Compound; Space group; Functional; Total magnetic moment [μB/formula unit]
L21 Ru2FeSi; -; DFT-PBE; 3.88
orthorhombic Tl2PbCu(NO2)6; Fmmm, no. 69; r2SCAN+U; 0.00